Computed values

Cs2Se3S2 in Cmc21 by r2SCAN+rVV10 => unit cell volume (Z = 4) 887.0 Å³
Al10 Ca1 Cr2 in P4/nmm by DFT (r2SCAN) => unit cell volume 864.2 Å³, number of formula units Z 4, volume per atom 16.62 Å³
O2 Pr2 S1 in P-3m1 by r2SCAN+rVV10 => unit cell volume 95.25 Å³, number of formula units Z 1, volume per atom 19.05 Å³
Ca2CdSnF8 in P4mm by optB88-vdW => unit cell volume (12 atoms) 183.4 Å³, volume per atom 15.28 Å³
Ba2 O6 Pb1 Ru1 in P4/mmm by DFT (PBEsol) => unit cell volume 146.5 Å³, number of atoms in the cell 10
Ba3IrSi3N3 in P63/m by DFT-LDA => unit cell volume (Z = 2) 510.4 Å³
Li2MgZnSb2 in I-42d by rev-vdW-DF2 => unit cell volume (24 atoms) 551.0 Å³
Y3Fe5O12 in Ia-3d by vdW-DF2 => unit cell volume 2010 Å³, number of atoms in the cell 160, volume per atom 12.56 Å³
Cr4 Fe2 Ni3 Pt1 in P4mm by MACE-MPA-0 (machine-learned potential) => unit cell volume (Z = 1) 120.6 Å³
Mg5 O6 Zn1 in P31m by rigid-ion Morse (force field) => unit cell volume (12 atoms) 143.9 Å³
La2 Ni1 O10 Ti3 in I-4m2 by DFT (PBEsol) => unit cell volume 369.9 Å³, number of formula units Z 2, volume per atom 11.56 Å³
C3 Hf1 Ta1 V1 in P3m1 by DFT (PBEsol) => unit cell volume 63.76 Å³, number of formula units Z 1
Fe1 Ir6 Ru1 in Cmmm by hybrid DFT (HSE06) (remark: not the ground state; doubtful) => unit cell volume 220.8 Å³, number of formula units Z 2, volume per atom 13.80 Å³
Nb1 Si1 V2 in P42/mmc by DFT (r2SCAN) => unit cell volume 113.4 Å³, number of atoms in the cell 8, volume per atom 14.18 Å³
Hf1 O6 Pb2 Zr1 in P4mm by DFT (PBE) => unit cell volume 147.9 Å³, number of formula units Z 1
Al1 Ca1 F5 in Immm by DFT (r2SCAN) => unit cell volume 186.6 Å³, number of formula units Z 2, volume per atom 13.33 Å³